1. CaCoZn2Ga (P4/mmm): r²SCAN interband part of Im ε(ω) at a photon energy of 0.5 eV 11, interband part of Im ε(ω) at a photon energy of 0.75 eV 7.1, interband part of Im ε(ω) at a photon energy of 1 eV 8.9, interband part of Im ε(ω) at a photon energy of 1.25 eV 13, interband part of Im ε(ω) at a photon energy of 1.5 eV 14, interband part of Im ε(ω) at a photon energy of 2 eV 23